Calculated properties

Formula, Space group, Case, Theory, Remark, Result, measured
CsAgIn4, P4/nmm, -, r2SCAN+rVV10, -, density 6.36 g cm⁻³; decomposition energy ΔEd (compound minus competing phases) 68 meV/atom; cohesive energy 2.56 eV per atom; total DOS at the Fermi energy 0.35 per eV per atom, -
triclinic Li2ThSnBr8, #2, -, r2SCAN+rVV10, -, hole effective mass mh* at 4° from [001] 0.69 mₑ; hole mass 12° off [110] 3.9 mₑ; hole mass 15° off [1−10] 9.2 mₑ, -
monoclinic ordered K0.5Na0.5VO3, #15, -, r²SCAN, -, rms displacement u_rms of K along [100] at T = 298 K 0.177 Å; root mean square displacement (RMSD) of K along the crystallographic b axis at 298 K 0.125 Å; rms displacement of K along c at 298 K 0.146 Å; rms displacement u_rms of Na along [100] at T = 298 K 0.130 Å; root mean square displacement (RMSD) of Na along the crystallographic b axis at 298 K 0.138 Å; rms displacement of Na along c at 298 K 0.122 Å, -
orthorhombic Fr4Mg3H10, #64, -, r²SCAN, -, formation energy per atom -0.30 eV per atom, -
RbBaSb, P4/nmm, -, GGA-PBEsol, -, bulk modulus B 16 GPa, -
4H-SiC, P63mc, Cl on C's site, HSE, -, spin magnetic moment in the +3 charge state 0 μ_B; spin magnetic moment in the +2 charge state 1 μ_B; spin magnetic moment in the 0 charge state 1 μ_B; spin magnetic moment in the -1 charge state 0 μ_B, -
rhombohedral Sc4Co2PdZn, #166, -, r²SCAN, -, elastic constant C11 168 GPa; elastic constant C12 64.9 GPa; elastic constant C13 59.7 GPa; elastic constant C33 174 GPa; elastic constant C44 52.0 GPa; elastic constant C14 -3.0 GPa, -
YMg3Ru, P21/m, -, r²SCAN, -, Fermi-level density of states 0.59 per eV per atom, -
Sr2VN3, C2/c, "S on N's site, site 8f at 0.22 0.34 0.37", DD-RSH-CAM, further charges may be stable, (0/+1) charge transition level above the VBM 1.75 eV, -
"P6/mmm TaB2(10-12) on Pbcm PbO(100), fit 2", -, -, r2SCAN+rVV10, -, minimum interfacial distance 1.85 Å; interface dipole barrier 1.46 eV, -
rhombohedral Ca2IrCu, #160, -, r2SCAN+rVV10, -, average vacancy-set energy 1.74 eV, -
CeNiC2, Amm2, -, RPBE, -, bulk modulus B 126 GPa, -
rhombohedral Cu2InMoO4, #166, temperature: 300, r2SCAN+U, -, "Γ_4ph/Γ_total of heat-carrying phonons at room temperature (r2SCAN+U, BTE) 19.4 %; thermal-conductivity-weighted median phonon mean free path Λ50 at room temperature (Boltzmann transport, r2SCAN with Hubbard U) 136.9 nm", -
monoclinic Sr2LuWO6, #12, -, r2SCAN+U, -, max. atomic-sphere spin moment ms 0.42 μ_B, -
orthorhombic Y3AlO6, #36, "F_O, Wyckoff position 8b at (0.16, 0.02, 0.27), most favourable chemical potential limit for the defect", r2SCAN with HSE06 band edges, further charges may be stable, E_form at the VBM (q = +1) -3.83 eV; E_form at the VBM (q = 0) 1.18 eV, -
Fr6Te2SeS, P3, -, optB86b-vdW, -, calculated lowest direct band-gap energy E_dir 1.426 eV, -
tetragonal Mg8Al, #139, -, r²SCAN, -, mean Bader charge on magnesium atoms 0.49 e; mean Bader charge on aluminum atoms -3.91 e, -
tetragonal ZrRh2Ni, #123, -, HSE, -, calculated energy band gap 0.00 eV, -
Pa2AmO7, R-3m, -, r²SCAN, -, magnitude of the spin contribution to the americium magnetic moment in the presence of SOC 4.42 μ_B, -
hexagonal Ti3Mn3Ge2Si, #189, -, r²SCAN, -, ρλ along the worst axis 58.6 ×10⁻¹⁶ Ω m²; spin polarization of the current 44 %, -
Yb2Mn12P7, P-6, -, r²SCAN, -, DOS(EF) (with SOC) 0.67 per eV per atom, -
rhombohedral LiSn3I8, #166, -, r2SCAN+rVV10, -, average Bader volume per Li atom 4.2 Å3; average Bader volume per Sn atom 23.6 Å3; average Bader volume per I atom 47.0 Å3, -
tetragonal SrAuSn, #129, -, SevenNet-l3i5 (machine-learned potential), -, formation energy per atom -0.67 eV per atom, -
orthorhombic Sc2Se3, #70, valence-band holes, r2SCAN with spin–orbit coupling, "The undoped crystal's own electrons and holes change the coefficient by 10 μV/K or more up to 10¹⁸ per cm³ at 900 K, and the second set's often at heavier doping and lower temperature too. Those values hang on the gap, and on giving electrons and holes the same relaxation time. r2SCAN usually makes a gap too narrow. HSE06 gives these bands a gap of 1.30 eV", "Seebeck coefficient (1e+18 cm⁻³ doping, 300 K) 446 μV K⁻¹; Seebeck coefficient (1e+19 cm⁻³ doping, 300 K) 253 μV K⁻¹; Seebeck coefficient (1e+20 cm⁻³ doping, 300 K) 93 μV K⁻¹; Seebeck coefficient (1e+21 cm⁻³ doping, 300 K) 21 μV K⁻¹", -
NdAl2Ge2, P-3m1, -, r²SCAN, -, 4p-projected electron count per Ge site in the occupied bands 3.2; DOS-weighted average of E − EF over occupied Ge 4p states -3.49 eV, -
rhombohedral Ti4Cr9, #166, -, r²SCAN, -, shortest Cr–Cr bond length 2.30 Å; Ti–Cr nearest-neighbor distance 2.71 Å, -
trigonal Sc2Mg6N, #164, spin-orbit: if heavy, r²SCAN, -, "ρph(300 K) along the best-conducting direction (r2SCAN, SOC-corrected where applicable) 9.03 μΩ·cm; resistivity along the most resistive direction divided by that along the least resistive (r²SCAN, any spin-orbit correction included) 5.66; electrical resistivity due to phonon scattering at 77 K in the Ziman approximation, using r2SCAN with any correction for spin-orbit interaction 1.16 μΩ·cm; relative increase in electron-phonon resistivity with temperature at room temperature in r²SCAN (spin-orbit correction included, if any) 0.407 % per K; electron transport relaxation time τtr at room temperature (Drude model, r2SCAN, incl. any SOC correction) 20.7 fs; ħω_p (r2SCAN, incl. any SOC correction) 4.36 eV", -
tetragonal In2BiSb, #115, -, r2SCAN+rVV10, -, wavelength of the dip in reflectivity 450 nm; reflectance at the local minimum of the reflection spectrum 36 %, -
SrPd3P, P4/nmm, -, r²SCAN, "metallic, and in good metals electrons carry most of the heat", "K/G 2.76; longitudinal speed of sound 4.53 km/s; transverse elastic wave velocity vt 2.24 km/s; average sound velocity 2.51 km/s; Debye temperature θD 283 K; κph,min 0.71 W/(m K)", -
bct Sn, #139, -, AM05, -, average DOS within approximately ±0.2 eV of the Fermi level 0.531 states/eV per atom; average electron speed at the Fermi level 15.39 10⁵ m/s; VRH shear modulus G 13.43 GPa; VRH Young's modulus 37.30 GPa; elastic stiffness constant C11 61.14 GPa; elastic stiffness constant C12 49.58 GPa, "Sn (β (tetragonal), I41/amd): shear modulus = 20.6 GPa; Sn (β, I41/amd): Young's modulus = 50 GPa"
Ca3Pd, Cmcm, -, r²SCAN, -, CIE 1976 lightness 85; a* (CIELAB colour) -3; CIE b* 15; colour coordinate C* (CIELAB) 15, -
NaCl-type LaSe, -, -, r2SCAN+rVV10, "metallic, and in good metals electrons carry most of the heat", "κe at room temperature (Wiedemann–Franz, r2SCAN) 32 W/(m K); K/G 2.24; longitudinal speed of sound 4.35 km/s; transverse elastic wave velocity vt 2.30 km/s; average sound velocity 2.57 km/s; Debye temperature θD 252 K; κph,min 0.54 W/(m K)", "Debye temperature = 231 K (NaCl type, calorimetric, from specific heat at helium temperatures)"